Computed values

| Formula | Symmetry | Method | Remark | Result |
|---|---|---|---|---|
| Ca₇CoPt₂₄O₄₈ | Cmmm | r²SCAN | the magnetic order is undecided | total spin moment 3.00 μB/formula unit |
| Zr6CoZn2 | P-62m | r²SCAN | - | total magnetic moment 0.00 μB per formula unit |
| ScTaNb₄S₁₈ | Pm | vdW-DF-cx | - | magnetic moment 0.00 μB per formula unit |
| ZrSiTe | P4/nmm | r2SCAN+rVV10 | - | total spin moment 0.00 μB/formula unit |
| Li₄NBr | R3̄m | r2SCAN+rVV10 | - | net magnetic moment per formula unit 0.00 μB |
| Sr₃CaV₄O₁₂ | Cm | r2SCAN+U | - | net moment per formula unit 0.00 μB |
| Sr2Co2O5 | Ima2 | revPBE | - | magnetic moment 0.95 μB per formula unit |
| CoRh3O8 | R-3m | rVV10 | another spin order may be lower | magnetic moment 1.49 μB/formula unit |
| CuFeSe₂ | Pna2₁ | r2SCAN+rVV10 | - | magnetic moment 0.00 μB per formula unit |
| Ag₂BiCuAl₄O₁₂ | Immm | HSE06 | - | total spin moment 0.00 μB/formula unit |
| MoTlBr₆ | Fm3̄m | r²SCAN | another spin order may be lower | magnetic moment 1.00 μB per formula unit |
| Ba₂AuInO₆ | Fm3̄m | r2SCAN+rVV10 | - | net moment 0.00 μB per formula unit |
| SnCl₂ | P3̄m1 | r2SCAN+rVV10 | - | net magnetic moment per formula unit 0.00 μB |
| Cu₂Se | C2/c | r²SCAN | - | net magnetic moment 0.00 μB per formula unit |
| VNbO4 | Cmmm | vdW-DF-cx | other calculations of this phase find no net moment | net moment per formula unit 1.80 μB |
| Pd₅P | C2/m | r²SCAN | - | net magnetic moment 0.00 μB per formula unit |